Calculated properties

At the PBEsol level, TiMoN (#109) (remark: doubtful) shows a bulk modulus B0 of 190 GPa. According to r2SCANh, LuAsO4 (I41/a) has a calculated E_gap of 5.73 eV. At the r2SCAN level, (H3O)LiSeO4 (Cc) shows a static relative permittivity of 5.4. According to r2SCAN, sodium hydroxide (NaOH) (#62) has a magnetic moment per atom of 0.00 Bohr magnetons per atom. At the PBEsol, at 300 K with vibrations level, L12 LuAl₃ shows an atomic volume at room temperature with phonon contributions (PBEsol) of 18.06 Å³ per atom. At the r2SCAN level, NiGa₃ (#164) shows a magnetic moment per atom of 0.00 Bohr magnetons per atom. According to r2SCAN, scandium pyrogermanate (Sc₂Ge₂O₇) (#15) has a volume per atom of 10.3 Å³ per atom. According to r2SCAN+rVV10, Ni2MnSe3 (P-6m2) has a largest atom-resolved magnetic moment of 4.23 μ_B, a magnetization of 0.00 T and an energy of the lowest non-ferromagnetic order relative to the ferromagnetic state of -67 meV per magnetic atom. At the PET-MAD-S 1.6 (machine-learned potential) level, BeZnSeTe (P3m1) shows a frequency of the lowest Γ-point optical mode (negative values denote imaginary frequencies) of 63.93 cm^-1, an isotropic average of the lattice thermal conductivity tensor at room temperature of 20.20 W/(m K), a lattice thermal conductivity κ⊥ (normal to c) at room temperature of 21.68 W/(m K), a lattice thermal conductivity parallel to c (300 K) of 17.22 W/(m K) and a Tr(κL)/3 at room temperature with zero isotopic mass variance of 21.91 W/(m K). According to r2SCAN, Sc₄AlAs (#97) has a volume per atom of 21.1 Å³ per atom. According to PBEsol, Al₂AsSb (#115) (under uniaxial strain of +2.4% in the [001] direction) has a mean ε_trans of -0.775 %. According to r2SCAN+rVV10, Li2BaAg2Bi2 (R-3m) has an E_form of -0.57 eV/atom.